When the Ca_Li defect in tetragonal Li₂BaAs₂ (space group No. 139) (1/18 substitution) is calculated with GGA-PBEsol, the theoretical HOMO-LUMO gap is 0.000 eV.
We ran SG4 on the Sn_Ga defect (site 2 of 4) in trigonal Ga₄B₂As₃Sb₃ (space group No. 156) (Sn doping level: 25%) and found that its theoretical HOMO-LUMO gap is 0.000 eV.
We ran r²SCAN on the Crᵢ× defect in monoclinic CsCr₅Se₈ (space group No. 12) (28-atom host supercell) and found that its theoretical HOMO-LUMO gap is 0.000 eV.
When the I_Se defect (site 3 of 4) in monoclinic PtSSe (space group No. 8) (I doping level: 25%) is calculated with HSE06+D3(BJ), the theoretical HOMO-LUMO gap is 0.000 eV.
When the Fe_Al defect in chalcopyrite AgAlS₂ (Fe doping level: 25%) is calculated with GGA-PBEsol, the theoretical HOMO-LUMO gap is 0.033 eV.
When the Au_Sn defect in Sr2PbO4-type Cd₂SnO₄ (1/4 substitution) is calculated with r²SCAN, the theoretical HOMO-LUMO gap is 0.000 eV.
We ran GGA-PBEsol on the Bi_Sb defect in orthorhombic BaInSb (space group No. 62) (1/8 substitution) and found that its theoretical HOMO-LUMO gap is 0.000 eV.
When Ta substituting for Y in YAuO (space group P4/nmm) (1 in 8) is calculated with GGA-PBEsol, the theoretical HOMO-LUMO gap is 0.000 eV.
We ran r²SCAN+D3(BJ)-ATM on the Si_Ge defect (4-fold site) in monoclinic Y₂Ru₃Ge₅ (space group No. 15) (1/20 substitution) and found that its theoretical HOMO-LUMO gap is 0.000 eV.
We ran GGA-PBEsol on the Cd_Ag defect in tetragonal AgCuAsO₄ (space group No. 82) (1/4 substitution) and found that its theoretical HOMO-LUMO gap is 0.000 eV.
When the Pb_Se× defect (site 2 of 2) in orthorhombic ordered PbS₀.₂₅Se₀.₇₅ (space group No. 44) (32-atom host supercell) is calculated with r²SCAN (remark: doubtful: the moment doesn't fit the electron count, so bands are partly filled on this k-mesh), the theoretical HOMO-LUMO gap is 0.000 eV.
We ran GGA-PBEsol on the Crᵢ× defect in monoclinic RbScCr₂O₈ (space group No. 12) (36-atom host supercell) and found that its theoretical HOMO-LUMO gap is 0.000 eV.
When orthorhombic InCu₃Ga₄O₈ (space group No. 25) is calculated with HISS, the theoretical HOMO-LUMO gap is 0.000 eV.
When the Pb_Ga defect in tetragonal ordered In₀.₇₅Ga₀.₂₅Sb (space group No. 121) (1/4 substitution) is calculated with HSE, the theoretical HOMO-LUMO gap is 0.000 eV.
We ran r²SCAN+rVV10 on the Ag_Mn defect in a sheet of Ca₂MnI₆ (1/4 substitution) (remark: doubtful: differences from other cells or methods may come from unequal k-meshes, smearings or other settings) and found that its theoretical HOMO-LUMO gap is 0.000 eV.
We ran r²SCAN on H substituting for O (site 7 of 7) in Zn3Mo2O9 (space group P21/m) (1 in 18) and found that its theoretical HOMO-LUMO gap is 1.288 eV.